ytterbium tantalum carbide (Yb2Ta4C5) (P-3m1)
functional: DFT-r2SCAN
unit cell volume: 146.3 Å³
number of formula units Z: 1

C6H9N3Se2 (P21)
functional: rVV10
remark: doubtful
volume of the conventional unit cell: 516.9 Å³
number of formula units Z: 2

sodium manganese chromium selenide (NaMn3CrSe5) (Ama2)
functional: DFT-HSE06
unit cell volume (Z = 4): 814.8 Å³

rubidium molybdenum bromide (RbMo3Br7) (Cc)
functional: r²SCAN+U+rVV10
cell volume: 2732 Å³
number of atoms in the cell: 88
volume per atom: 31.04 Å³

magnesium palladium indium antimonide (Mg3Pd3InSb2) (P3m1)
functional: DFT-r2SCAN
unit cell volume: 188.0 Å³
number of formula units Z: 1

Hf2ZnB2 (P-6m2)
functional: DFT-PBE
cell volume: 69.85 Å³
number of formula units Z: 1

silver tin lead oxide (Ag5SnPbO6) (P312)
functional: DFT-PBE
unit-cell volume (Z = 1): 199.0 Å³

scandium monohydride (F-43m)
functional: r²SCAN+rVV10
conventional cell volume: 105.9 Å³
number of formula units Z: 4